Simulation summary

| crystal | symmetry | system | method | remark | result | lab value |
|---|---|---|---|---|---|---|
| Y₃Co₇Si₂ | R3̄m, no. 166 | - | r2SCAN | - | formation enthalpy -0.31 eV per atom | - |
| DyRu2SiC | Cmcm | - | r2SCAN | - | C-site Vzz -2.85 ×10²¹ V/m²; ηQ(C) 0.29 | - |
| SrCaSn | - | (110)-oriented film, about 11 Å thick | N12-SX | - | CBM depth below vacuum 2.40 eV | - |
| CoRh | P4/mmm, no. 123 | - | r2SCAN | - | net magnetization 1.51 μ_B/atom | - |
| CoNiCu | P3m1, no. 156 | - | r2SCAN | - | distance between the nearest cobalt and nickel atoms 2.46 Å; nearest-neighbour Cu–Cu distance 2.48 Å | - |
| Tl₃BO₃ | P6₃/m, no. 176 | at 300 K | r2SCAN | - | κL ∥ a (within one 100 nm grain) 0.66 W m-1 K-1; grain-interior phonon thermal conductivity parallel to b at 100 nm grain size 0.66 W m-1 K-1 | - |
| spinel LiTi₂O₄ | Fd3̄m, no. 227 | double counting: following, bands: r2scan, kelvin: 600, wavelength: 5000 | r²SCAN+DMFT at 600 K with no U on the anions | - | band gap in the paramagnetic state (DMFT optics) 0.0 eV; reflectance at a wavelength of 5000 nm from dynamical mean-field theory 89 %; DMFT-calculated linear absorption coefficient for 5000 nm light 20.2 per μm; optical spectral weight ratio SW_DMFT/SW_band (0.5 eV cutoff) 79 %; solar absorptance αs of a planar surface (DMFT) 79 %; visible light transmittance of a 10 nm metal film (DMFT) 95 % | - |
| zinc blende ZnO | - | Li_Zn defect | r²SCAN with HSE06 band edges | further charges may be stable | trap level Et − Ev (0/-1) 0.13 eV; trap depth Ec − Et (0/-1) 2.28 eV | ZnO (P63mc): defect level above the valence band = 0.86 eV (for Li, acceptor, Li on Zn site, from modelling resistivity above 400 K, temperature-dependent resistivity), defect level above the valence band = 700 meV, or 0.7 eV (for Li, deep acceptor, from zero-phonon energy derived with Huang-Rhys factor, photoluminescence) |